Q: What does r²SCAN with HSE06 band edges give for Al on Zn's site in ilmenite-type ZnTiO3 (space group R-3) (in the growth that favours it most) (remark: further charges may be stable)?
A: The formation energy E_f of the defect with charge +1 for a Fermi level at the top of the valence band is -2.87 eV and the formation energy E_f of the defect with charge 0 for a Fermi level at the top of the valence band is 1.19 eV.

Task: estimate the r²SCAN with HSE06 band edges result for C on O's site in rhombohedral BaBiO3 (space group R-3) (in the growth that favours it most) (remark: further charges may be stable).
Answer: formation energy E_f of the defect with charge 0 for a Fermi level at the top of the valence band 8.23 eV and formation energy E_f of the defect with charge -2 for a Fermi level at the top of the valence band 9.95 eV

Q: What does r²SCAN+rVV10 with HSE06 band edges give for a Te-for-Sb substitution (TeSb) in α-magnesium antimonide (in the growth that favours it most)?
A: The formation energy E_f of the defect with charge +1 for a Fermi level at the top of the valence band is -0.16 eV and the formation energy E_f of the defect with charge 0 for a Fermi level at the top of the valence band is 0.46 eV.

Task: estimate the r²SCAN with HSE06 band edges result for interstitial Cr in RbBiCr4O14 (space group P21/c) (in equilibrium with the phases into which the crystal would decompose) (remark: further charges may be stable).
Answer: formation energy E_f of the defect with charge +6 for a Fermi level at the top of the valence band -4.20 eV, formation energy E_f of the defect with charge +5 for a Fermi level at the top of the valence band -4.73 eV, formation energy E_f of the defect with charge +4 for a Fermi level at the top of the valence band -3.72 eV, formation energy E_f of the defect with charge +3 for a Fermi level at the top of the valence band -2.21 eV, formation energy E_f of the defect with charge +2 for a Fermi level at the top of the valence band -0.76 eV and formation energy E_f of the defect with charge +1 for a Fermi level at the top of the valence band 1.13 eV

Task: estimate the r²SCAN with HSE06 band edges result for a vacant S site (VS) in ordered Cd₀.₅Zn₀.₅S (space group P4̄m2) (in the growth that favours it most) (remark: further charges may be stable).
Answer: formation energy E_f of the defect with charge +2 for a Fermi level at the top of the valence band -1.04 eV, formation energy E_f of the defect with charge +1 for a Fermi level at the top of the valence band 0.40 eV and formation energy E_f of the defect with charge 0 for a Fermi level at the top of the valence band 1.35 eV

Q: What does r²SCAN+rVV10 with HSE06 band edges give for interstitial Li (Liᵢ) in rock-salt lanthanum phosphide (space group Fm3̄m) (in the growth that favours it most) (remark: Its formation energy is below zero at every Fermi level, so either the crystal takes up this defect in bulk, or a competing phase that would limit it isn't listed)?
A: The formation energy E_f of the defect with charge +1 for a Fermi level at the top of the valence band is -0.40 eV and the formation energy E_f of the defect with charge 0 for a Fermi level at the top of the valence band is -0.27 eV.

Task: estimate the r²SCAN with HSE06 band edges result for a Mg-for-In substitution (MgIn) in In₂(CN₂)₃ (space group R3̄c) (in equilibrium with the phases into which the crystal would decompose) (remark: further charges may be stable).
Answer: formation energy E_f of the defect with charge 0 for a Fermi level at the top of the valence band 1.92 eV and formation energy E_f of the defect with charge -1 for a Fermi level at the top of the valence band 2.78 eV

Q: What does r²SCAN with HSE06 band edges give for Pr on Sr's site in Sr2In2O5 (space group C2/m) (in the growth that favours it most)?
A: The formation energy E_f of the defect with charge +1 for a Fermi level at the top of the valence band is -2.32 eV and the formation energy E_f of the defect with charge 0 for a Fermi level at the top of the valence band is 0.69 eV.

Q: What does r²SCAN+rVV10 with HSE06 band edges give for a Mg-for-In substitution (MgIn) in ZnIn₂TeSe₃ (space group P1) (site 1a at 0.49 0.52 0.0, in the growth that favours it most) (remark: further charges may be stable)?
A: The formation energy E_f of the defect with charge +1 for a Fermi level at the top of the valence band is 2.36 eV, the formation energy E_f of the defect with charge 0 for a Fermi level at the top of the valence band is 1.43 eV and the formation energy E_f of the defect with charge -1 for a Fermi level at the top of the valence band is 1.48 eV.

Q: What does r²SCAN with HSE06 band edges give for a native As interstitial (Asᵢ) in BeGeAs₂ (space group I4̄2d) (in the growth that favours it most)?
A: The formation energy E_f of the defect with charge +3 for a Fermi level at the top of the valence band is 4.15 eV, the formation energy E_f of the defect with charge +2 for a Fermi level at the top of the valence band is 3.77 eV, the formation energy E_f of the defect with charge +1 for a Fermi level at the top of the valence band is 3.50 eV, the formation energy E_f of the defect with charge 0 for a Fermi level at the top of the valence band is 3.86 eV and the formation energy E_f of the defect with charge -1 for a Fermi level at the top of the valence band is 4.52 eV.

Q: What does r²SCAN with HSE06 band edges give for a N-for-O substitution (NO) in orthorhombic calcium bismuth tantalate (site 8b at 0.09 0.45 0.15, in the growth that favours it most)?
A: The formation energy E_f of the defect with charge +2 for a Fermi level at the top of the valence band is 0.86 eV, the formation energy E_f of the defect with charge 0 for a Fermi level at the top of the valence band is 3.87 eV and the formation energy E_f of the defect with charge -1 for a Fermi level at the top of the valence band is 5.23 eV.

Task: estimate the r²SCAN with HSE06 band edges result for C on O's site in zircon-type ScPO4 (space group I41/amd) (in the growth that favours it most) (remark: further charges may be stable).
Answer: formation energy E_f of the defect with charge -2 for a Fermi level at the top of the valence band 13.00 eV

Task: estimate the r²SCAN+rVV10 with HSE06 band edges result for a F-for-Te substitution (FTe) in Cu₂HgSnTe₂Se₂ (space group C2) (in the growth that favours it most) (remark: further charges may be stable).
Answer: formation energy E_f of the defect with charge +1 for a Fermi level at the top of the valence band 1.17 eV and formation energy E_f of the defect with charge -1 for a Fermi level at the top of the valence band 2.12 eV

Q: What does r²SCAN with HSE06 band edges give for interstitial S in 8H-ZnS (space group P63mc) (in the growth that favours it most) (remark: further charges may be stable)?
A: The formation energy E_f of the defect with charge +1 for a Fermi level at the top of the valence band is 1.57 eV, the formation energy E_f of the defect with charge 0 for a Fermi level at the top of the valence band is 2.25 eV, the formation energy E_f of the defect with charge -1 for a Fermi level at the top of the valence band is 5.81 eV and the formation energy E_f of the defect with charge -2 for a Fermi level at the top of the valence band is 8.41 eV.

Task: estimate the r²SCAN with HSE06 band edges result for Mg on Cu's site in Cu2ZnSnSe3S (space group P1) (site 1a at 0 0 0, in the growth that favours it most).
Answer: formation energy E_f of the defect with charge +1 for a Fermi level at the top of the valence band 0.06 eV and formation energy E_f of the defect with charge 0 for a Fermi level at the top of the valence band 0.95 eV

Q: What does r²SCAN+rVV10 with HSE06 band edges give for C on Bi's site in Ba2MgBi2 (space group Cmc21) (site 4a at 0 0.17 0.73, in the growth that favours it most)?
A: The formation energy E_f of the defect with charge +1 for a Fermi level at the top of the valence band is 3.68 eV, the formation energy E_f of the defect with charge 0 for a Fermi level at the top of the valence band is 2.98 eV and the formation energy E_f of the defect with charge -1 for a Fermi level at the top of the valence band is 3.45 eV.

Task: estimate the r²SCAN with HSE06 band edges result for a Ga-on-Al antisite (GaAl) in GaAlO₃ (space group R32) (in the growth that favours it most).
Answer: formation energy E_f of the defect with charge 0 for a Fermi level at the top of the valence band 0.16 eV

Q: What does r²SCAN with HSE06 band edges give for interstitial O in Lu2Ge2O7 (space group P-1) (in the growth that favours it most) (remark: further charges may be stable)?
A: The formation energy E_f of the defect with charge 0 for a Fermi level at the top of the valence band is 2.01 eV, the formation energy E_f of the defect with charge -1 for a Fermi level at the top of the valence band is 3.71 eV and the formation energy E_f of the defect with charge -2 for a Fermi level at the top of the valence band is 5.61 eV.

Task: estimate the r²SCAN with HSE06 band edges result for S vacancy in IrSbS (space group Pbca) (in the growth that favours it most).
Answer: formation energy E_f of the defect with charge 0 for a Fermi level at the top of the valence band 2.23 eV and formation energy E_f of the defect with charge -1 for a Fermi level at the top of the valence band 4.03 eV

Task: estimate the r²SCAN with HSE06 band edges result for a native S interstitial (Sᵢ) in rhombohedral beta-copper(I) thiocyanate (in equilibrium with the phases into which the crystal would decompose).
Answer: formation energy E_f of the defect with charge 0 for a Fermi level at the top of the valence band 1.82 eV, formation energy E_f of the defect with charge -1 for a Fermi level at the top of the valence band 3.06 eV and formation energy E_f of the defect with charge -2 for a Fermi level at the top of the valence band 5.18 eV

Task: estimate the r²SCAN+rVV10 with HSE06 band edges result for a native Se interstitial (Seᵢ) in Y₂TeSe₂ (space group Immm) (in the growth that favours it most) (remark: further charges may be stable).
Answer: formation energy E_f of the defect with charge +3 for a Fermi level at the top of the valence band 0.27 eV, formation energy E_f of the defect with charge +2 for a Fermi level at the top of the valence band 0.46 eV and formation energy E_f of the defect with charge -2 for a Fermi level at the top of the valence band 4.54 eV

Task: estimate the r²SCAN+rVV10 with HSE06 band edges result for a native In interstitial (Inᵢ) in chalcopyrite copper indium telluride (in the growth that favours it most).
Answer: formation energy E_f of the defect with charge +2 for a Fermi level at the top of the valence band 1.69 eV, formation energy E_f of the defect with charge +1 for a Fermi level at the top of the valence band 2.21 eV and formation energy E_f of the defect with charge -1 for a Fermi level at the top of the valence band 3.95 eV

Q: What does r²SCAN with HSE06 band edges give for Ga on Al's site in Ga2AlN3 (space group Imm2) (in the growth that favours it most)?
A: The formation energy E_f of the defect with charge 0 for a Fermi level at the top of the valence band is 0.07 eV.

Task: estimate the r²SCAN with HSE06 band edges result for a vacant Sn site (VSn) in La₂SnS₅ (space group Pbam) (in the growth that favours it most).
Answer: formation energy E_f of the defect with charge 0 for a Fermi level at the top of the valence band 2.00 eV, formation energy E_f of the defect with charge -1 for a Fermi level at the top of the valence band 3.13 eV and formation energy E_f of the defect with charge -2 for a Fermi level at the top of the valence band 3.62 eV

Task: estimate the r²SCAN with HSE06 band edges result for a native H interstitial (Hᵢ) in rubidium dihydrogen phosphite (space group P2₁/c) (in equilibrium with the phases into which the crystal would decompose).
Answer: formation energy E_f of the defect with charge +1 for a Fermi level at the top of the valence band -2.74 eV and formation energy E_f of the defect with charge 0 for a Fermi level at the top of the valence band 1.89 eV

Q: What does r²SCAN with HSE06 band edges give for a Mg-for-In substitution (MgIn) in Bi₃In₅S₁₂ (space group C2/m) (site 2c at 0 0 0.5, in the growth that favours it most)?
A: The formation energy E_f of the defect with charge +1 for a Fermi level at the top of the valence band is 0.95 eV and the formation energy E_f of the defect with charge -1 for a Fermi level at the top of the valence band is 1.18 eV.

Task: estimate the r²SCAN with HSE06 band edges result for a F-for-O substitution (FO) in Sr₃W₂O₉ (space group C2/c) (site 8f at 0.12 0.48 0.91, in the growth that favours it most) (remark: further charges may be stable).
Answer: formation energy E_f of the defect with charge +1 for a Fermi level at the top of the valence band -2.72 eV and formation energy E_f of the defect with charge 0 for a Fermi level at the top of the valence band 0.85 eV

Q: What does r²SCAN with HSE06 band edges give for a native N interstitial (Nᵢ) in Sr₅Ge₂N₆ (space group C2/c) (in equilibrium with the phases into which the crystal would decompose) (remark: further charges may be stable)?
A: The formation energy E_f of the defect with charge +1 for a Fermi level at the top of the valence band is 0.83 eV, the formation energy E_f of the defect with charge 0 for a Fermi level at the top of the valence band is 2.05 eV, the formation energy E_f of the defect with charge -1 for a Fermi level at the top of the valence band is 3.83 eV and the formation energy E_f of the defect with charge -2 for a Fermi level at the top of the valence band is 6.84 eV.

Task: estimate the r²SCAN with HSE06 band edges result for a vacant O site (VO) in clinocervantite (diantimony tetroxide) (site 8f at 0.19 0.45 0.68, in the growth that favours it most).
Answer: formation energy E_f of the defect with charge +2 for a Fermi level at the top of the valence band -1.54 eV, formation energy E_f of the defect with charge +1 for a Fermi level at the top of the valence band 0.21 eV, formation energy E_f of the defect with charge 0 for a Fermi level at the top of the valence band 1.65 eV, formation energy E_f of the defect with charge -1 for a Fermi level at the top of the valence band 4.14 eV and formation energy E_f of the defect with charge -2 for a Fermi level at the top of the valence band 6.76 eV

Q: What does r²SCAN with HSE06 band edges give for a C-for-Bi substitution (CBi) in half-Heusler DyPdBi (in the growth that favours it most)?
A: The formation energy E_f of the defect with charge 0 for a Fermi level at the top of the valence band is 4.43 eV and the formation energy E_f of the defect with charge -1 for a Fermi level at the top of the valence band is 4.44 eV.

Q: What does r²SCAN with HSE06 band edges give for a La-for-Ca substitution (LaCa) in ordered Sr₂.₅Ca₀.₅AlO₄F (space group Fmm2) (in the growth that favours it most) (remark: further charges may be stable)?
A: The formation energy E_f of the defect with charge +1 for a Fermi level at the top of the valence band is -3.39 eV.

Q: What does r²SCAN with HSE06 band edges give for Cu on In's site in CuInW2O8 (space group C2/c) (in the growth that favours it most) (remark: further charges may be stable)?
A: The formation energy E_f of the defect with charge -1 for a Fermi level at the top of the valence band is 0.86 eV and the formation energy E_f of the defect with charge -2 for a Fermi level at the top of the valence band is 1.37 eV.